We ran DFT (r2SCAN) on the (010) orthorhombic barium vanadium trisulfide surface (Cmc2_1, no. 36) and found that its specific surface energy is 0.35 J m⁻².
When interstitial H in Hf2TiS6 (C2/m) is calculated with r²SCAN+rVV10 with HSE06 band edges (remark: further charges may be stable), the charge-state transition level (+/0) referenced to the VBM is 1.16 eV and the charge-state transition level (+/0) under the CBM is 0.15 eV.
When Rb2KAlF6 (Fm-3m) is calculated with DFT (r2SCAN), the bulk modulus K is 45 GPa.
When Tl2NaRbBr4 (P2/m, no. 10) is calculated with r²SCAN+rVV10, the me* at 15° from [101] is 0.48 m_e, the conduction-band effective mass along b is 0.61 m_e and the me* at 15° from [10−1] is 0.89 m_e.
We ran hybrid DFT (HSE06) on the neutral Al self-interstitial in Al2Ga6NP7 (Cm, no. 8) (supercell of 48 atoms) and found that its calculated widest DOS gap near the Fermi level EF is 0.265 eV, its calculated electronic gap between occupied and empty levels is 0.000 eV, its net magnetic moment of the simulation cell (spin only) is 1 Bohr magnetons and its largest single-site spin moment (m_max) is 0.066 Bohr magnetons.
We ran r²SCAN+U on WAlSr2O6 (I4/mmm, no. 139) and found that its bandgap pressure coefficient αP is -10.5 meV/GPa, its calculated change in band gap per unit volumetric strain is 1.96 eV, its calculated direct band gap deformation potential ∂Eg,dir/∂ln V is 1.95 eV, its d ln M/d ln V is 0.32 and its bulk modulus is 188 GPa.
When PdRhTi4 (Cmmm, no. 65) is calculated with DFT (r2SCAN), the ⟨V_Bader⟩(Rh) is 21.9 Å^3 and the ⟨V_Bader⟩(Pd) is 20.6 Å^3.
When Rb2AgCl2F2 (I4/mmm) is calculated with DFT (r2SCAN), the Rb-site Vzz is 2.44 ×10²¹ V/m², the EFG asymmetry (Rb) is 0.00, the abs(CQ) for Rb is 7.87 MHz, the maximum rubidium nuclear quadrupole resonance (NQR) frequency is 3.94 MHz, the Ag-site Vzz is 4.30 ×10²¹ V/m² and the EFG asymmetry (Ag) is 0.00.